DFT results

Calculations on GaAlS3 (Cc) with DFT (PBEsol) yield a unit cell volume (Z = 4) of 426.8 Å³. Calculations on α-Sn with DFT (PBE) yield a unit cell volume (8 atoms) of 294.7 Å³. With PET-OMat-S (machine-learned potential), we obtain for tetragonal SnHg3Se4 (I4/mmm) a unit cell volume (16 atoms) of 402.3 Å³ and a volume per atom of 25.14 Å³. With r2SCAN+rVV10, we obtain for monoclinic CsInPuSe3 (P21/m) a unit cell volume of 409.3 Å³, a number of atoms in the cell of 12 and a volume per atom of 34.11 Å³.